r²SCAN run on MgNbPtCu (F-43m) finished: E_form = -0.4 eV atom⁻¹
r²SCAN+rVV10 run on K2Na3TlBr6 (C2/m) finished: E_form = -1.7 eV atom⁻¹
HSE run on LaPdSb (F-43m, cubic) finished: E_form = -1.4 eV atom⁻¹
r²SCAN run on SrZnO2 (Pnma, orthorhombic) finished: E_form = -2.3 eV atom⁻¹
PET-MAD-S 1.6 (machine-learned potential) run on NaScOsH6 (F-43m, cubic) finished: E_form = -0.5 eV atom⁻¹
r²SCAN+rVV10 run on Y3Sc2Sb3 (P63/mcm), no spin finished: E_form = -1.1 eV atom⁻¹
r²SCAN run on MgTiF6 (R-3, rhombohedral) finished: E_form = -3.8 eV atom⁻¹
r²SCAN run on Na2B2S7 (C2/c, monoclinic) finished: E_form = -0.7 eV atom⁻¹
MACE-MPA-0 (machine-learned potential) run on Ca2TaHfO6 (R3, rhombohedral) finished: E_form = -3.3 eV atom⁻¹
DFT-LDA run on Mg5Sc3 (Cmmm, orthorhombic) (remark: doubtful: it includes the strain energy of another functional's geometry) finished: E_form = 0.0 eV atom⁻¹
r²SCAN+U run on CuNiMnO4 (Imma) finished: E_form = -1.4 eV atom⁻¹
AM05 run on Ni3Sn (P63/mmc, hexagonal) (remark: doubtful: it includes the strain energy of another functional's geometry) finished: E_form = -0.2 eV atom⁻¹; vs experiment: formation enthalpy = -93.8 kJ/mol (LT, 298 K)
r²SCAN run on CrTe (R-3m, rhombohedral) finished: E_form = -0.4 eV atom⁻¹
GGA-PBEsol run on Ti2AlC (R3m) finished: E_form = -0.7 eV atom⁻¹
r²SCAN+rVV10 run on Li17Th2Bi5Te5 (P3m1, trigonal) finished: E_form = -0.9 eV atom⁻¹
r²SCAN+rVV10 run on ZnSnO (P3m1, trigonal) finished: E_form = -1.0 eV atom⁻¹
r²SCAN run on LiTlInF6 (P312, trigonal) finished: E_form = -2.5 eV atom⁻¹
r²SCAN+rVV10 run on SrCa2SnTe4 (I4/mmm, tetragonal) finished: E_form = -1.5 eV atom⁻¹
r²SCAN run on MnZrSe3 (C2/m, monoclinic) finished: E_form = -1.2 eV atom⁻¹
r²SCAN run on Nb5MnRu6 (Immm, orthorhombic) finished: E_form = -0.3 eV atom⁻¹
r²SCAN+D3(BJ)-ATM run on SrCaRu4Ga10 (C2/m, monoclinic) finished: E_form = -0.4 eV atom⁻¹
r²SCAN run on BaCo2AsP (I4mm, tetragonal) finished: E_form = -0.7 eV atom⁻¹
PET-OMat-S (machine-learned potential) run on ScMn5 (F-43m, cubic) (remark: not the ground state) finished: E_form = 0.0 eV atom⁻¹
r²SCAN run on K3La2PrO6 (C2/m, monoclinic) finished: E_form = -2.8 eV atom⁻¹